Computed values

At the PBEsol level, RuPdCo₆ [Pmm2] shows a volume of the conventional unit cell of 91.39 Å³ and a number of formula units Z of 1.
At the PBEsol level, Co₁₂Ta₂P₇ [P6̄] shows a unit-cell volume of 229.3 Å³, a number of formula units Z of 1 and a volume per atom of 10.92 Å³.
According to SevenNet-0 (machine-learned potential), Mn₃Se₄ [Fd3̄m] (remark: not the ground state) has a volume of the conventional unit cell (Z = 8) of 1239 Å³ and a volume per atom of 22.13 Å³.
According to PBE, BaCa2Au3 [Cmcm] has a unit cell volume of 693.1 Å³ and a number of formula units Z of 4.
According to r2SCAN, CaIn2SnN4 [Pmn21] has a volume of the unit cell (Z = 2) of 256.8 Å³.
According to r2SCAN, Zr₂Mg₂S₅ [P3̄m1] has a conventional cell volume (Z = 1) of 176.7 Å³ and a volume per atom of 19.63 Å³.
According to r2SCAN, SrYS2 [P4/mmm] has a unit-cell volume (Z = 1) of 95.16 Å³.
At the LAK level, ScY₃O₆ [R3̄] shows a cell volume V (hexagonal axes, Z = 6) of 869.0 Å³.
According to PBEsol, WVN₂ [P6̄m2] has a conventional cell volume of 37.17 Å³ and a number of atoms in the cell of 4.
At the r²SCAN+U level, IrCrLaO₆ [P312] shows a unit cell volume (Z = 1) of 118.3 Å³.
According to HSE06, orthorhombic perovskite praseodymium gallate has a cell volume V of 233.6 Å³ and a number of atoms in the cell of 20.
At the rev-vdW-DF2 level, GaAuS₂ [Ibam] shows a conventional cell volume (Z = 4) of 347.2 Å³ and a volume per atom of 21.70 Å³.
According to MACE-MPA-0 (machine-learned potential), Hf2SnGeO8 [Immm] has a unit cell volume (24 atoms) of 286.6 Å³.
At the PBEsol level, NbSiC₂ [R3m] shows a unit cell volume (hexagonal axes, 12 atoms) of 145.5 Å³.
According to r2SCAN, FeCo5 [Cmmm] has a unit-cell volume (Z = 2) of 131.8 Å³.
At the SevenNet-0 (machine-learned potential) level, MoNbTa [I4mm] shows a unit cell volume of 104.7 Å³ and a number of atoms in the cell of 6.
According to r²SCAN+rVV10, CsOF₈P [P1̄] has a volume of the unit cell of 670.1 Å³ and a number of atoms in the cell of 44.
According to PBE, TlCe₃ [Pm3̄m] has a unit cell volume (4 atoms) of 114.5 Å³.
At the r²SCAN+rVV10 level, BeCu₂SiTe₄ [I4̄2m] shows a unit-cell volume of 396.3 Å³ and a number of formula units Z of 2.
At the r2SCAN level, Ru₂CaSrSi₂ [P4mm] shows a conventional cell volume of 128.8 Å³ and a number of formula units Z of 1.
According to r2SCAN, ZnB₄P₄ [R3m] has a volume of the unit cell (hexagonal axes, 27 atoms) of 335.6 Å³ and a volume per atom of 12.43 Å³.
At the PET-OMAD-S (machine-learned potential) level, SnCs₂Cl₃I₃ [Fmm2] shows a conventional cell volume of 1361 Å³, a number of formula units Z of 4 and a volume per atom of 37.81 Å³.
At the PET-MAD-S 1.6 (machine-learned potential) level, AlGa₂Pd₄Ca [R3̄m] shows a cell volume (hexagonal axes, 24 atoms) of 406.4 Å³.
According to r²SCAN+rVV10, Na₅CsTe₃ [P3̄m1] has a unit cell volume of 636.5 Å³, a number of atoms in the cell of 18 and a volume per atom of 35.36 Å³.